DFT results

PBEsol run on Rb2CdF2Cl2 (#139), at 4.5 GPa finished: lowest optical phonon at the zone centre (negative if imaginary) = 57.30 cm⁻¹, mean electronic relative permittivity = 2.851, long-wavelength refractive index (mean over directions) = 1.688, birefringence (extraordinary less ordinary index) = 0.067
r2SCAN+rVV10 run on SnVO3(PO4) (#2), (0 0 1) surface (remark: about 0.9 eV more on a face of like energy) finished: surface semilocal ionisation energy = 8.58 eV, surface semilocal electron affinity = 4.85 eV
r2SCAN run on CuTa4Te4Se4 (#216) finished: field gradient's asymmetry (Te) = 0.00, field gradient Vzz (Se) = -0.36 ×10²¹ V/m², field gradient's asymmetry (Se) = 0.00
r2SCAN+rVV10 run on Ni2CoSe6 (nickel cobalt selenide) (#12) finished: mean Bader charge (Ni) = 0.48 e, mean Bader charge (Co) = 0.55 e, mean Bader charge (Se) = -0.25 e